First-principles data

Y2Pt3InGa4 (P-4m2) was studied in r2SCAN meta-GGA, where its yttrium 4d occupation number per atom equals 1.9, its mean energy of the filled yttrium 4d states measured from the Fermi level equals -2.48 eV, its platinum 5d occupation number per atom equals 9.0, its mean energy of the filled platinum 5d states measured from the Fermi level equals -3.67 eV, its indium 5s occupation number per atom equals 0.9 and its mean energy of the filled indium 5s states measured from the Fermi level equals -6.82 eV. Within r2SCAN+SOC, the (010) surface of NbSn (Cmcm) (10.2 Å film) is found to have an E_vac − EF of 4.57 eV. The (001) surface of Y4CoAg (C2/c) (11.6 Å film) was studied in DFT (PBEsol), where its E_vac − EF equals 2.95 eV. LaAcNpN4 (I4mm) was studied in r2SCAN shifted to the HSE06 gap, where its calculated absorption threshold measured from the band-gap energy equals 0.22 eV, its absorption threshold for vertical transitions at α = 10 μm⁻¹ equals 2.62 eV, its optical absorption coefficient for vertical transitions at a wavelength of 589 nm equals 0.047 per μm and its maximum theoretical PV efficiency for a 0.5-micrometer-thick absorber (direct absorption only) equals 15.8 %. Within r2SCAN+rVV10 shifted to the HSE06 gap, C7H7BN2O (P21/c) is found to have a static index of refraction (electronic only) of 1.87, a high-frequency dielectric constant ε∞ of 3.49, a refractive index at 589 nm of 1.95, a long-wavelength birefringence of 0.336, a refractive-index anisotropy at 589 nm of 0.393 and an Abbe no. of 14. Within DFT-LDA, methane (I-43m) is found to have a median energy of optical transitions of 11.56 eV. Within r2SCAN meta-GGA, Sr6YGa(BO3)6 (R-3) is found to have a Vzz at the Ga nucleus of 0.71 ×10²¹ V/m², a Ga-site field-gradient asymmetry parameter of 0.00, an absolute value of eQV_zz/h at the gallium nucleus of 2.94 MHz, a position of the highest-frequency peak in the gallium NQR spectrum of 1.47 MHz, a Vzz at the B nucleus of 2.67 ×10²¹ V/m² and a B-site field-gradient asymmetry parameter of 0.20. ScNbN2 (C2/m) (NM calculation) was studied in r2SCAN meta-GGA, where its crystal density equals 6.31 g/cm^3, its E_coh per atom equals 6.75 eV per atom and its DOS(EF) equals 0.297 per eV per atom. Within r2SCAN meta-GGA, Ti4NbIr5 (P4/mmm) is found to have a bulk modulus K of 250 GPa. LaCuSnSe3 (Cmcm) was studied in r2SCAN+rVV10, where its absolute value of eQV_zz/h at the copper nucleus equals 3.66 MHz, its position of the highest-frequency peak in the copper NQR spectrum equals 1.96 MHz, its Vzz at the Sn nucleus equals -3.64 ×10²¹ V/m² and its Sn-site field-gradient asymmetry parameter equals 0.27. Within r2SCAN meta-GGA, ZnInGaSeS3 (P1) is found to have a dω/dP of the highest-frequency phonon of 4.8 cm-1/GPa, a mode Grüneisen parameter γ(ω_max) of 0.59, a γ_min for phonon modes with ω ≥ 50 cm-1 of 0.0 and a B of 43 GPa. Within HSE06+D3, C13H6S12 (P-1) (at 0.5 GPa) is found to have a largest S–ligand distance in the first coordination shell of 1.823 Å and a volume change of -5.145 %. Ca3Te2S (P-3m1) (T/K = 600) was studied in r2SCAN+rVV10, where its κL along a equals 2.2 W/m·K, its lattice thermal conductivity along the b axis equals 2.2 W/m·K and its κL along c equals 2.2 W/m·K. Within r2SCAN meta-GGA, Ti2FeP (P21/m) is found to have an enthalpy of formation of -0.71 eV per atom. C3H7NO2S (P212121) was studied in r2SCAN+rVV10, where its Vzz at the N nucleus equals 2.67 ×10²¹ V/m², its N-site field-gradient asymmetry parameter equals 0.54, its absolute value of eQV_zz/h at the nitrogen nucleus equals 1.32 MHz, its position of the highest-frequency peak in the nitrogen NQR spectrum equals 1.17 MHz, its Vzz at the S nucleus equals -22.6 ×10²¹ V/m² and its S-site field-gradient asymmetry parameter equals 0.72. Within HSE06 hybrid DFT, BaMnP2O7 (P21/c) is found to have a calculated minimum direct band gap of 5.48 eV. ZrSiAs (P4/nmm) was studied in r2SCAN meta-GGA, where its unscreened free-carrier plasma energy ħω_p equals 4.94 eV, its minimum unscreened plasma energy over polarizations equals 2.33 eV, its position of the lowest plasmon resonance equals 18.69 eV, its solar-weighted absorptance of an optically thick sample equals 49 %, its daylight transmittance of a 10 nm film equals 26 % and its hyperbolic window width equals 0.00 eV. CaY2Te4 (Imma) (T/K = 600) was studied in r2SCAN+rVV10, where its percentage ratio of third-order to harmonic forces under classical thermal sampling equals 28, its percent 4-phonon contribution to τ⁻¹ of heat-carrying phonons equals 12 and its Wigner coherence term as a percentage of total κL equals 10. Within r2SCAN meta-GGA, Nb2Mo4Zn3C3 (C2/c) is found to have a Bader volume averaged over Nb sites of 15.1 Å3, a Bader volume averaged over Mo sites of 14.2 Å3, a Bader volume averaged over Zn sites of 15.6 Å3 and a Bader volume averaged over C sites of 9.5 Å3. Within r2SCAN+rVV10, C12H9Br2IN2Zn (P-1) is found to have an electron effective mass for density of states calculations of 4.6 mₑ, an effective density of states for electrons at T = 300 K of 2.5e+20 per cm³, an energy separation to the next conduction band of 0.05 eV, a hole mass of 7.8 mₑ, a hole DOS effective mass of 7.2 mₑ and a hole effective density of states (Nv) at 300 K of 4.8e+20 per cm³. Within r2SCAN+rVV10 with HSE06 band edges, a substitutional Li impurity at the Zn site in ZnBeTe2 (Pmn21) is found to have an E(1-/0) - E_VBM of 0.06 eV and an E_CBM - E(1-/0) of 2.56 eV. Within SCAN+rVV10, the CoNiCu(100) surface (P4/nmm) (6.2 Å slab) is found to have a total magnetic moment per atom of 0.85 μB/atom. K4Y3SbSe8 (R-3m) (T/K = 600) was studied in r2SCAN+rVV10, where its percentage ratio of third-order to harmonic forces under classical thermal sampling equals 27 and its percent 4-phonon contribution to τ⁻¹ of heat-carrying phonons equals 17. Within r2SCAN meta-GGA, CaZrIr4Si4 (P4/mmm) is found to have a V/N of 16.0 A^3/atom.